| crystal | symmetry | case | method | remark | result |
|---|---|---|---|---|---|
| Sr4Sn3O10 | I4/mmm, no. 139 | - | r2SCAN meta-GGA | - | valence-band hole effective mass within the ab plane 3.2 m_e; mh* along c 1.7 m_e |
| Ba8Bi5Se | I-4, no. 82 | - | r²SCAN+rVV10 | - | (ρλ)_max (worst transport axis) 65.8 ×10⁻¹⁶ Ω m² |
| BaAgIn5 | P4/mmm | - | r2SCAN meta-GGA | - | optical dielectric constant (real part, 633 nm) -19; imaginary part of the dielectric function at 633 nm 17 |
| Bi2SnF8 | C2/m, no. 12 | - | r2SCAN meta-GGA | - | n-type DOS effective mass 3.0 m_e; CB effective density of states at room temperature 1.3e+20 per cm³; ΔE to next CB 0.12 eV; hole mass 2.8 m_e; hole DOS mass mdh 2.8 m_e; VB effective density of states at room temperature 1.2e+20 per cm³ |
| Sc8As3PSe3 | R-3m, no. 166 | - | r2SCAN meta-GGA | - | (ρλ)_max (worst transport axis) 25.8 ×10⁻¹⁶ Ω m² |
| Ni8Sn2Sb | Immm, no. 71 | - | r2SCAN meta-GGA | - | CIE 1976 lightness 80; CIE 1976 a* coordinate 1; CIELAB b* (+ yellow, − blue) 13; C* (CIELAB color) 13 |
| Ti4VGa3 | I4/mcm, no. 140 | - | r2SCAN meta-GGA | - | (ρλ)_max (worst transport axis) 53.7 ×10⁻¹⁶ Ω m²; spin polarization of the current 18 % |
| Ba2AlSbSe5 | Cmc2_1, no. 36 | - | r²SCAN+rVV10 | - | F_vib(50 K) 23 meV per atom; F_vib(100 K) 17 meV per atom; F_vib(200 K) -9 meV per atom; F_vib(298 K) -47 meV per atom; F_vib(600 K) -205 meV per atom; F_vib(1000 K) -475 meV per atom |
| indium oxide hydroxide | Pmn2_1, no. 31 | T = 600 K | r2SCAN meta-GGA | - | 50% thermal conductivity accumulation frequency at 100 nm grain size 95 cm^-1; 90% thermal conductivity accumulation frequency at 100 nm grain size 194 cm^-1 |
| LaOs2 | P6_3/mmc, no. 194 | - | LAK | - | ΔEf -0.05 eV/atom |
| PtGe (001)/ScGe2 (010) | - | - | r²SCAN+rVV10 | - | work of interfacial separation 2.25 J/m^2; minimum interfacial distance 2.40 Å; contact potential -0.349 eV |
| Nb7V | I4/mmm, no. 139 | - | r2SCAN meta-GGA | metallic, and in good metals electrons carry most of the heat | electronic contribution to the thermal conductivity (WF law, PBEsol, 300 K) 27 W m-1 K-1; K/μ 4.82; P-wave velocity VP 4.99 km/s; vt 2.01 km/s; average sound velocity 2.28 km/s; Debye temperature (ΘD) 261 K; minimum lattice thermal conductivity κ_min 0.74 W m-1 K-1 |